Computed values

## P-6m2 MoP(10-10) on Fm-3m NaF(100)
r2SCAN+rVV10 with HSE06 band edges results
remark: this method failed a lab check: a barrier's change between two metals on one substrate
n-type SBH: 5.73 eV
p-type SBH: 3.11 eV

## Zr$_{2}$PSe$_{2}$ (R-3m, No. 166)
r2SCAN+rVV10 results
stiffness coefficient c$_{11}$: 154 GPa
stiffness coefficient c$_{12}$: 37.7 GPa
stiffness coefficient c$_{13}$: 16.8 GPa
stiffness coefficient c$_{33}$: 58.4 GPa
stiffness coefficient c$_{44}$: 16.7 GPa
stiffness coefficient c$_{14}$: -5.9 GPa

## Li3OsCl8 (C222), 189Os Mössbauer spectrum
r²SCAN results
Os IS (vs. 189Ir source): 0.24 mm/s

## Ca$_{10}$Ge$_{16}$B$_{6}$O$_{51}$ (Pba2, No. 32)
rVV10 results
lattice constant a: 15.300 Å
b-axis lattice constant: 26.679 Å
c-axis length: 4.781 Å

## PbY$_{5}$Te$_{4}$ (I4/m, No. 87)
r2SCAN+rVV10 results
cell volume per atom: 29.4 Å3/atom

## Rb$_{3}$VTe$_{3}$Se (R3m, No. 160)
r2SCAN+rVV10 results
m$_{e}$*: 1.40 m₀

## Ni2FePdO6 (R3), at 300 K
r2SCAN+U results
remark: metallic, and in good metals electrons carry most of the heat; the lattice part leaves out scattering by electrons, so may be too high
κ$_{L}$ along a: 15 W/mK
κ$_{lat}$ (b axis): 15 W/mK
κ$_{ph}$ ∥ c: 15 W/mK

## Ba$_{3}$TiTa$_{4}$O$_{15}$ (Pc, No. 7)
r²SCAN results
effective hole mass parallel to a: 1.1 m₀
c-axis hole effective mass: 36 m₀

## Ca$_{8}$Mg$_{2}$Pd (C2/m, No. 12)
r²SCAN results
Re ε$_{r}$ at 633 nm wavelength: -8.3
imaginary dielectric function ε$_{2}$(633 nm): 5.2

## YF3 (Pnma), Cu migration by the interstitial mechanism, orthorhombic, charge +1
HSE results
E$_{m}$ along [0 1 0]: 0.71 eV

## Rb$_{4}$PbP$_{2}$S$_{8}$ (Ibam, No. 72)
r2SCAN+rVV10 results
⟨q$_{Bader}$⟩(Rb): 0.83 e
⟨q$_{Bader}$⟩(Pb): 1.17 e
⟨q$_{Bader}$⟩(P): 1.61 e
⟨q$_{Bader}$⟩(S): -0.96 e

## Zn$_{2}$Si$_{2}$SbAs$_{3}$ (C2, No. 5)
r²SCAN results
compression modulus: 71 GPa

## V2AlC MAX phase (P63/mmc), -3% uniaxial strain along [11-20], other dimensions held
GGA-PBEsol results
remark: without LO-TO splitting
top zone-centre optical mode: 756 cm^-1

## KAg$_{2}$AlF$_{6}$ (R-3, No. 148)
r²SCAN results
hull distance: 25 meV atom⁻¹
cohesive energy of the solid: 4.18 eV atom⁻¹
volumetric mass density: 4.59 g/cc

## AgCuZnSiTe$_{4}$ (I-4, No. 82), Va$_{\mathrm{Cu}}$ defect
HSE results
(0/-) level relative to the valence band maximum: 0.04 eV
(0/-) level's depth below the conduction band minimum: 0.94 eV

## C6H4IN3 (P21/c)
r2SCAN+rVV10 shifted to the HSE06 gap results
static index of refraction (electronic only): 1.97
clamped-ion dielectric permittivity ε(∞): 3.90
refractive index at 589 nm: 2.06
optical birefringence (λ → ∞): 0.543
birefringence (λ = 589 nm): 0.628
Abbe number (ν$_{d}$): 15

## Nb$_{2}$O$_{3}$(SO$_{4}$)$_{2}$ (R32, No. 155)
r2SCAN+rVV10 results
ΔH$_{f}$: -2.10 eV atom⁻¹

## Ca$_{10}$CuAg (I4/mmm, No. 139), (110) plane strained biaxially by +1.2%
r²SCAN results
remark: without LO-TO splitting
top zone-centre optical mode: 179 cm^-1

## ReH$_{7}$C$_{2}$O$_{5}$ (P-1, No. 2)
r2SCAN+rVV10 results
compression modulus: 20 GPa

## PS$_{2}$ (C2, No. 5)
r2SCAN+rVV10 results
hole effective mass along b: 0.68 m₀
effective mass of holes at 9° to the a-axis: 1.2 m₀
hole effective mass at 9° from the c* axis: 7.5 m₀

## Mg2SbN (P63/mmc)
r²SCAN results
Re ε$_{r}$ at 633 nm wavelength: 0.56
imaginary dielectric function ε$_{2}$(633 nm): 11

## MgAs$_{2}$O$_{6}$ (P-31m, No. 162)
r²SCAN results
frequency of the highest phonon mode: 793 cm^-1
highest long-wavelength LO phonon frequency ω$_{LO}$: 793 cm^-1
⟨ω$_{ph}$⟩: 457 cm^-1
Debye temp. (from avg. phonon frequency): 878 K
max. phononic bandgap width: 0 cm^-1
E$_{ZPE}$: 85.1 meV atom⁻¹

## CeRu2P2 (I4/mmm), (100) surface, 8.0 Å film
r2SCAN+SOC results
electronic density of states near the Fermi level (within about 0.2 eV): 1.113 states/eV per atom

## KAu$_{5}$ (P6/mmm, No. 191)
r²SCAN results
Re ε$_{r}$ at 633 nm wavelength: 2.5
imaginary dielectric function ε$_{2}$(633 nm): 7.8

## Ca11InSb9 (Iba2)
HSE results
calculated direct gap E$_{g}$^dir: 1.38 eV
calculated SOC-corrected band gap: 1.25 eV
calculated direct gap E$_{g}$,dir with spin-orbit coupling included: 1.33 eV

## WFeSi$_{2}$ (Pbam, No. 55)
r²SCAN results
magnetization M: 0.00 μ_B/atom

## LaPdAg$_{2}$In$_{4}$ (R-3m, No. 166)
r²SCAN results
σ$_{abs}$/V for a small spherical nanoparticle in water at λ = 400–700 nm: 15 μm²/μm³
σ$_{abs}$/V for a small spherical nanoparticle in water at λ = 700–1350 nm: 5.8 μm²/μm³

## ordered Hf$_{0.5}$Zr$_{0.5}$N (P-3m1, No. 164)
r²SCAN results
cell volume per atom: 11.8 Å3/atom

## Mn$_{2}$IrIn (F-43m, No. 216)
GGA-PBEsol results
remark: not the ground state
cell volume per atom: 15.1 Å3/atom

## Ba$_{2}$CaMoO$_{6}$ (C2/m, No. 12)
r²SCAN results
hull distance: 0.0 meV atom⁻¹
cohesive energy of the solid: 5.83 eV atom⁻¹
volumetric mass density: 5.70 g/cc

## AlSb$_{0.5}$As$_{0.5}$/Al$_{0.1875}$In$_{0.8125}$As heterojunction, coherently strained to (001)-oriented InP
HSE06 + spin-orbit coupling results
conduction band offset of Al0.1875In0.8125As with respect to AlSb0.5As0.5: -0.821 eV
valence band offset of AlSb0.5As0.5 with respect to Al0.1875In0.8125As: 0.006 eV
calculated energy gap of AlSb0.5As0.5: 1.566 eV
calculated energy gap of Al0.1875In0.8125As: 0.751 eV

## TlCuO (I-4m2, No. 119)
r2SCAN + spin-orbit coupling results
valence-band spin-splitting energy: 0.00 meV
conduction band spin-splitting energy: 64 meV